Simulation summary

With derived from a search for surface states (r2SCAN), we obtain for Ga4SnO8 (C2/m) a fraction of the bulk semilocal band gap retained at the surface of 68 %.